crystal  symmetry  functional  remark  result
Ag2CdGeS3Se  Cm  optPBE-vdW  -  unit cell volume (Z = 2) 396.5 Å³
ZrGa2Ge  I4/mmm  MS-PBEl  -  unit cell volume (8 atoms) 137.8 Å³; volume per atom 17.23 Å³
Ti4WN5  Fmmm  PET-OMAD-S (machine-learned potential)  -  unit cell volume 377.0 Å³; number of formula units Z 4
LaVS4  I4_1/a  DFT (LDA)  -  unit cell volume 533.4 Å³; number of formula units Z 4
Tl2AgBSe4  P-1  r2SCAN+rVV10  -  unit cell volume (Z = 2) 423.4 Å³
molybdenum trisulfide (MoS3)  P-42_1m  DFT-PBEsol  -  unit cell volume (Z = 4) 394.9 Å³; volume per atom 24.68 Å³
CaMnZnF6  P312  hybrid DFT (HSE06)  -  unit cell volume (Z = 1) 123.6 Å³
hcp iron  -  DFT (r2SCAN)  -  unit cell volume 24.34 Å³; number of atoms in the cell 2
CuSn2Sb3  Cc  r2SCAN+rVV10  -  unit cell volume (Z = 4) 749.8 Å³
Mn5S2Te3  R3m  DFT-PBEsol  not the ground state  unit cell volume (hexagonal axes) 759.3 Å³; number of formula units Z 3
tetragonal lanthanum oxychloride  -  DFT (r2SCAN)  -  unit cell volume (Z = 2) 117.8 Å³
wurtzite InSb  P63mc  DFT (r2SCAN)  -  unit cell volume 140.9 Å³; number of atoms in the cell 4